Calculated properties

We ran r2SCAN+rVV10 on H$_{2}$S·2HF (P1) and found that its electron effective mass m* along a direction tilted 16° from the reciprocal axis a* is 0.47 m_e, its electron effective mass m$_{e}$* at 25° to [11$\bar{1}$] is 0.56 m_e and its electron effective mass m$_{e}$* at 16° to [011] is 0.66 m_e.
We ran r2SCAN+rVV10 on potassium tin vanadium telluride (KSnVTe$_{4}$) (Pm) and found that its electron effective mass m$_{e}$* along the b direction is 0.71 m_e, its electron effective mass m$_{e}$* at 19° to [10$\bar{1}$] is 4.2 m_e and its electron effective mass m$_{e}$* at 7° to [101] is 6.8 m_e.